[PET-OMAD-S (machine-learned potential)] V in Fm3̄m, #225: energy relative to the bcc structure = 265.8 meV/atom